Computed values

According to r2SCAN+rVV10, SnZrSe4 [C2/m] has a mean distance from the Zr site to its 6 nearest neighbours of 2.708 Å.